First-principles data

Cmcm V2B3(111) on P-3m1 SnSe2(0001) / r2SCAN+rVV10 (remark: this method failed a lab check: work of separation) / work of separation 1.99 J/m²
Fm-3m LiCl(100) on R-3m MgCN2(01-12) / r2SCAN+rVV10 / work of separation 0.315 J/m² / shortest distance across 2.16 Å / interface dipole 0.226 eV
R-3m RbYS2(0001) on P-3m1 Pr2O3(0001) / r2SCAN+rVV10 / work of separation 0.20 J/m² / shortest distance across 3.47 Å / interface dipole -0.37 eV
Fm-3m La(111)/Fm-3m Cs2SnCl6(111) / r2SCAN+rVV10 (remark: this method failed a lab check: work of separation) / work of separation 2.00 J/m²
Amm2 BaTiO3(010)/I4/mmm Bi2O2Se(103) / r2SCAN+rVV10 / work of separation 1.18 J/m² / shortest distance across 1.85 Å / interface dipole -0.15 eV
P63mc CdSe(0001)B/F-43m InAs(111)A / r2SCAN+rVV10 / work of separation 1.60 J/m² / shortest distance across 2.54 Å / interface dipole 0.61 eV
Pmn21 Ag3PS4(010)/P21/m PbTi3O7(001) / r2SCAN+rVV10 / work of separation 0.66 J/m² / shortest distance across 2.38 Å / interface dipole -0.25 eV
Fm-3m Ir(110)/P-4m2 InGaP2(112) [zincblende (110)], fit 3 / r2SCAN+rVV10 (remark: this method failed a lab check: work of separation) / work of separation 3.88 J/m²
I4/mcm Hf2Si(211) on Fm-3m Th(111) / r2SCAN+rVV10 / work of separation 2.71 J/m² / shortest distance across 2.78 Å / contact potential 0.61 eV
I4/mcm Fe2B(001)/Fm-3m SrO(100) / r2SCAN+rVV10 (remark: this method failed a lab check: work of separation) / work of separation 2.05 J/m²
Fm-3m BaS(100) on P-3m1 Ag2BaS2(0001) / r2SCAN+rVV10 / work of separation 0.786 J/m² / shortest distance across 2.46 Å / interface dipole -1.19 eV
P21/m MoTe2(001) on Pmn21 Ag3PS4(110) / r2SCAN+rVV10 (remark: this method failed a lab check: work of separation) / work of separation 0.318 J/m²
I4/mmm Pt2Si(101) on Pnma MoO3(100) / r2SCAN+rVV10 (remark: this method failed a lab check: work of separation) / work of separation 0.66 J/m²
Pm-3m NiAl(110)/R-3c GaF3(10-14) / r2SCAN+rVV10 (remark: this method failed a lab check: work of separation) / work of separation 1.44 J/m²
P4/mbm Ta3B2(110)/Pnnm In4Te3(010) / r2SCAN+rVV10 (remark: this method failed a lab check: work of separation) / work of separation 2.10 J/m²
Au(001)/YF3(001) / r2SCAN+rVV10 (remark: this method failed a lab check: a work of adhesion's change between two substrates) / work of separation 0.57 J/m² / work of adhesion (at most twice the metal's surface energy) 0.57 J/m² / contact angle 126 degrees